First-principles data

Sc5Cu4Al in P4/mmm | PET-OMat-S (machine-learned potential) | unit cell volume 176.5 Å³ | number of formula units Z 1
monoclinic Rb₂PbHg₂Te₄ in C2/m | r2SCAN+rVV10 | volume of the unit cell 650.7 Å³ | number of formula units Z 2
monoclinic Al₂GaP₃ in Cc | PET-OMat-S (machine-learned potential) | conventional cell volume (24 atoms) 501.2 Å³
rhombohedral NaRhO₂ in R3m | r2SCAN meta-GGA | volume of the unit cell (hexagonal axes, 12 atoms) 132.4 Å³
TaNb5 in Cmmm | DFT-LDA | unit cell volume (Z = 2) 208.7 Å³
orthorhombic CaCu₂O₃ in Cmmm | r2SCAN meta-GGA | unit cell volume (Z = 2) 142.2 Å³ | volume per atom 11.85 Å³
Si2CGe in Pmc21 | DFT (PBE) | unit cell volume (8 atoms) 122.2 Å³ | volume per atom 15.27 Å³
MnRu in Amm2 | DFT (PBEsol) | volume of the conventional unit cell 47.85 Å³ | number of atoms in the cell 4